First-principles data

compound; space group; theory; result
Rb2IrF6; P-3m1; DFT (r2SCAN); highest spin moment in any atom-centred sphere 0.52 Bohr magnetons
Fe3 Sc2 Si5; P4/mnc; DFT (r2SCAN); "highest spin moment in any atom-centred sphere 0.43 Bohr magnetons; average spin splitting in the highest 1 eV of occupied states 0.018 eV; avg. spin splitting (CBM to CBM + 1 eV) 0.022 eV; largest transport spin polarization 6 %; energy difference E_non-AM − E_AM between the most stable non-altermagnetic and altermagnetic orders 0.6 meV per magnetic atom"